{"formula": "BiLi3Cs3Sb", "sg": "R3m, #160", "xc": "r²SCAN", "magnetization M [μ_B/atom]": 0.00}
{"formula": "TiNi2S4", "sg": "C2/m, #12", "xc": "r²SCAN", "magnetization M [μ_B/atom]": 0.00}
{"formula": "chalcopyrite AlAgS2", "xc": "HSE06+D3", "magnetization M [μ_B/atom]": 0.00}
{"formula": "Pb6PrLi2", "sg": "I4/mmm, #139", "xc": "r²SCAN", "remark": "4f moments left out", "magnetization M [μ_B/atom]": 0.00}
{"formula": "ZrNaRbF6", "sg": "F-43m, #216", "xc": "r2SCAN0", "magnetization M [μ_B/atom]": 0.00}
{"formula": "AlGeS3", "sg": "R-3, #148", "xc": "r2SCAN+D4", "magnetization M [μ_B/atom]": 0.00}
{"formula": "FeRuO3F2", "sg": "C2", "xc": "r²SCAN", "magnetization M [μ_B/atom]": 0.00}
{"formula": "Bi6BaK", "sg": "Fm-3m, #225", "xc": "r²SCAN", "magnetization M [μ_B/atom]": 0.00}